Computed values

[DFT-r2SCAN] SnCo2Mn (Fm-3m, #225): volume of the conventional unit cell (Z = 4) = 210.8 Å³
[DFT-r2SCAN] Ta3C2 (R-3m, #166): volume of the conventional unit cell (hexagonal axes) = 190.7 Å³, number of formula units Z = 3
[DFT-HSE06] Ta2SrO6 (C2/m, #12): volume of the conventional unit cell = 265.9 Å³, number of atoms in the cell = 18
[DFT-PBE] WRaO4 (I41/a, #88): volume of the conventional unit cell (Z = 4) = 444.5 Å³
[DFT-PBEsol] ScLaO3 (P-6m2, #187): volume of the conventional unit cell (5 atoms) = 91.46 Å³
[revPBE] MgS (F-43m, #216): volume of the conventional unit cell = 188.9 Å³, number of formula units Z = 4
[r²SCAN+rVV10] BaCsCl3 (Pnma, #62): volume of the conventional unit cell (Z = 4) = 703.4 Å³
[r²SCAN+D3(BJ)-ATM] InLaLi2O4 (I-42m, #121): volume of the conventional unit cell (Z = 2) = 198.1 Å³, volume per atom = 12.38 Å³
[DFT-PBEsol] AlRbTe2 (C2/c, #15): volume of the conventional unit cell (16 atoms) = 597.2 Å³
[DFT-r2SCAN] Ag4Mg6Ba (P-6m2, #187): volume of the conventional unit cell (Z = 1) = 250.6 Å³, volume per atom = 22.78 Å³
[DFT-PBEsol] Al4WTi (Amm2, #38): volume of the conventional unit cell (Z = 2) = 182.2 Å³, volume per atom = 15.18 Å³
[DFT (LDA)] PbSnSi4C5Ge (Cm, #8): volume of the conventional unit cell (24 atoms) = 317.2 Å³
[DFT-r2SCAN] MgCu2Te2 (P-3m1, #164): volume of the conventional unit cell = 109.1 Å³, number of atoms in the cell = 5
[DFT-r2SCAN] Sn2SrCs2Se4 (C2/m, #12): volume of the conventional unit cell = 640.7 Å³, number of formula units Z = 2
[DFT (LDA)] Cs2GeF2Cl4 (I4/mmm, #139): volume of the conventional unit cell = 440.2 Å³, number of atoms in the cell = 18
[DFT-r2SCAN] Sc6C (P-31m, #162): volume of the conventional unit cell = 156.5 Å³, number of formula units Z = 1